Q: What does r2SCAN give for CaIrO3-type sodium trifluorozincate?
A: The shortest Zn–F distance is 2.01 Å and the shortest Na–F distance is 2.27 Å.

Q: What does r2SCAN give for Co1 In4 La1 in Pmma?
A: The shortest Co–In distance is 2.55 Å and the shortest La–Co distance is 3.06 Å.

Task: estimate the r2SCAN result for Fe14 Ge1 Mo1 in Cmmm.
Answer: shortest Fe–Fe distance 2.45 Å, shortest Fe–Ge distance 2.50 Å and shortest Mo–Fe distance 2.50 Å

Q: What does r2SCAN give for Cr1 Mn1 V4 in P4/mmm?
A: The shortest V–Mn distance is 2.49 Å and the shortest V–Cr distance is 2.50 Å.